First-principles data

r²SCAN run on trigonal Sc3Hf3Os4Ir2 (P-3m1) finished: unit cell volume = 201.2 Å³, number of atoms in the cell = 12
PBE run on monoclinic HfO2 (P21/c) finished: cell volume V (12 atoms) = 138.8 Å³
r²SCAN run on RaAgAu (P63/mmc) finished: volume of the conventional unit cell (Z = 2) = 183.8 Å³
HSE06 run on cubic HfRuFe4 (F-43m) finished: volume of the conventional unit cell (24 atoms) = 338.3 Å³
PBE run on Mg3SiGe2N6 (P31m) finished: conventional cell volume (Z = 1) = 145.7 Å³, volume per atom = 12.14 Å³
PET-OMat-S (machine-learned potential) run on Hf2GaN (R-3m) finished: unit-cell volume (hexagonal axes, Z = 3) = 187.1 Å³
PET-OMat-S (machine-learned potential) run on IrAl5 (P4/mmm) finished: unit cell volume (Z = 1) = 94.38 Å³
HSE06 run on monoclinic CsLiCuAgBr4 (C2) finished: volume of the conventional unit cell = 550.7 Å³, number of formula units Z = 2
r²SCAN run on LBO (LiB3O5) finished: conventional cell volume = 319.7 Å³, number of formula units Z = 4
r²SCAN run on orthorhombic Sc2MgRh (Immm) finished: unit-cell volume (Z = 2) = 159.0 Å³
r²SCAN run on tetragonal Ba3AlO5 (I4/mcm) finished: volume of the conventional unit cell (Z = 4) = 609.5 Å³, volume per atom = 16.93 Å³
rev-vdW-DF2 run on Ba2Cu3O4Br2 (I4/mmm) finished: cell volume = 452.8 Å³, number of formula units Z = 2, volume per atom = 20.58 Å³
rVV10 run on trigonal Pt3TeS2Se3 (P3m1) finished: conventional cell volume = 194.3 Å³, number of formula units Z = 1
PET-MAD-S 1.6+D3(BJ) (machine-learned potential) run on hexagonal InGaS2 (P-6m2) finished: cell volume = 190.5 Å³, number of formula units Z = 2
PET-OMat-S (machine-learned potential) run on hexagonal Zr6SnBi2 (P-62m) finished: unit-cell volume (Z = 1) = 214.6 Å³, volume per atom = 23.85 Å³
LDA run on SnGe2Si2 (Imm2) finished: unit cell volume (20 atoms) = 457.2 Å³
r²SCAN run on monoclinic NaTbP4O12 (P2_1/c) finished: unit cell volume = 909.4 Å³, number of atoms in the cell = 72, volume per atom = 12.63 Å³
r2SCAN+rVV10 run on SrBeF4 (P21/c) finished: unit-cell volume (Z = 4) = 289.4 Å³
r²SCAN run on ThRhSb (F-43m) finished: unit cell volume (12 atoms) = 301.2 Å³
PBEsol run on rhombohedral Hf2Nb2Ge3 (R-3m) finished: unit cell volume (hexagonal axes) = 399.4 Å³, number of atoms in the cell = 21
BEEF-vdW run on cubic Ag3PO4 finished: cell volume = 232.8 Å³, number of formula units Z = 2, volume per atom = 14.55 Å³
SOGGA run on cubic NiSeTe (P2_13) finished: volume of the conventional unit cell (12 atoms) = 220.1 Å³
LDA run on monoclinic MoS2 (P2_1/m) finished: cell volume V (Z = 4) = 204.3 Å³, volume per atom = 17.02 Å³
HSE06 run on ScAgSe2 (P-421m) finished: volume of the conventional unit cell = 175.7 Å³, number of formula units Z = 2